r²SCAN predicts that LaMn$_2$Ga$_2$ (I4/mmm, no. 139) (remark: not the ground state; without LO-TO splitting) has a highest-frequency Γ mode without LO–TO splitting of 208 1/cm.
r2SCAN+rVV10 predicts that the tetragonal CuInSe$_2$(101)/chalcopyrite MgGeAs$_2$(101) heterojunction, coincidence cell 2 (remark: this method missed its lab check) has a band offset VBM(CuInSe$_2$) − VBM(MgGeAs$_2$) of -0.10 eV and a band offset CBM(CuInSe$_2$) − CBM(MgGeAs$_2$) of -1.31 eV.